DFT results

Within PET-OMat-S (machine-learned potential), Te$_{8}$WZr [P422, No. 89] is found to have a unit cell volume (Z = 1) of 303.6 Å³ and a volume per atom of 30.36 Å³.

CuCrO2 [R-3m] was studied in DFT (r2SCAN) (remark: not the ground state), where its unit cell volume (hexagonal axes, Z = 3) equals 131.8 Å³.

Within DFT-LDA, GeTe$_{2}$ [P3$_{2}$21, No. 154] is found to have a unit cell volume of 268.8 Å³ and a number of atoms in the cell of 9.

NiAl [P213] was studied in DFT (PBE), where its unit cell volume equals 99.24 Å³ and its number of formula units Z equals 4.

Within DFT (r2SCAN), Nb$_{4}$W$_{5}$ [P$\bar{3}$m1, No. 164] is found to have a unit cell volume (Z = 1) of 150.4 Å³ and a volume per atom of 16.71 Å³.

Within DFT (PBE), CdSeSnTe [Cm, No. 8] is found to have a unit cell volume of 469.0 Å³, a number of atoms in the cell of 16 and a volume per atom of 29.32 Å³.

Within DFT (PBEsol), Heusler AlPt$_{2}$Sc is found to have a unit cell volume (16 atoms) of 252.3 Å³.

Within r²SCAN+rVV10, CuLiLu$_{2}$Se$_{4}$ [Pm, No. 6] is found to have a unit cell volume of 182.4 Å³ and a number of atoms in the cell of 8.

D023-Ga$_{3}$Zr [I4/mmm, No. 139] was studied in DFT (PBE), where its unit cell volume (16 atoms) equals 279.8 Å³ and its volume per atom equals 17.49 Å³.

Within DFT (r2SCAN), Gd$_{2}$Zn [I4/mmm, No. 139] is found to have a unit cell volume (Z = 2) of 159.6 Å³.

Within DFT (r2SCAN), InO$_{7}$ScSi$_{2}$ [C2, No. 5] is found to have a unit cell volume of 258.7 Å³ and a number of formula units Z of 2.

Within PET-OMat-S (machine-learned potential), PbPu$_{3}$ [P4mm, No. 99] is found to have a unit cell volume of 103.7 Å³ and a number of formula units Z of 1.

Li2AlB2 [Cmmm] was studied in DFT (r2SCAN), where its unit cell volume (Z = 2) equals 117.2 Å³.

Mn7SiO12 [I41/acd] was studied in r²SCAN+U, where its unit cell volume equals 1682 Å³, its number of formula units Z equals 8 and its volume per atom equals 10.51 Å³.

CHf$_{2}$N$_{2}$W [P3m1, No. 156] was studied in DFT (PBEsol), where its unit cell volume equals 67.39 Å³, its number of atoms in the cell equals 6 and its volume per atom equals 11.23 Å³.

Within MACE-MPA-0 (machine-learned potential), GaIn$_{3}$N$_{4}$ [P6$_{3}$mc, No. 186] is found to have a unit cell volume (16 atoms) of 238.3 Å³.